BaCu3O4 (No. 65), Te_Cu center (site 2 of 2), site fraction 1/12 by r²SCAN (remark: doubtful: the moment doesn't fit the electron count, so bands are partly filled on this k-mesh) -> M_tot per cell 3.926 μB, largest local spin magnetic moment μ_spin 0.579 μB
Sr2ScTaO6 (C2/m), Re substituting for Ta, 1 in 4 by GGA-PBEsol -> M_tot per cell 2 μB
Ta2WVS8 (No. 187), Bi_Ta center, site fraction 1/6 by rVV10 (remark: doubtful) -> M_tot per cell 3.699 μB
cubic perovskite CsEuF3, La_Eu center, site fraction 1/8 by HSE06 -> M_tot per cell 49.31 μB, largest local spin magnetic moment μ_spin 6.841 μB
CaGa4O7 (No. 15), Ti_Ga center (site 2 of 2), site fraction 1/8 by GGA-PBEsol (remark: doubtful) -> M_tot per cell 0.169 μB, largest local spin magnetic moment μ_spin 0.118 μB
SiO2 (No. 9), Ag_Si center (site 2 of 2), site fraction 1/12 by LDA -> M_tot per cell 3.001 μB, largest local spin magnetic moment μ_spin 0.801 μB
Mg6TiO8 (No. 225), H_i^{×} center, calculated in a cell of 30 atoms by LDA+U -> M_tot per cell 1 μB, largest local spin magnetic moment μ_spin 0.449 μB
SnGe2STe2 (No. 156), V_S^{×} center, calculated in a cell of 24 atoms by HSE12s (remark: doubtful) -> M_tot per cell 0.500 μB, largest local spin magnetic moment μ_spin 0.025 μB
zircon LuVO4, Ru_V center, site fraction 1/6 by r²SCAN -> M_tot per cell 1 μB, largest local spin magnetic moment μ_spin 0.533 μB
SrTiF6 (No. 225), In_Ti center, site fraction 1/4 by EV93 -> M_tot per cell 0.990 μB, largest local spin magnetic moment μ_spin 0.110 μB
beta-K2SO4-type Ba2SiO4, Cr_Si center, site fraction 1/4 by AK13 -> M_tot per cell 1.996 μB, largest local spin magnetic moment μ_spin 1.823 μB
In2Te5 (No. 12), V_Te^{×} center (next to 4 Te), calculated in a cell of 35 atoms by mBEEF -> M_tot per cell 2 μB, largest local spin magnetic moment μ_spin 0.268 μB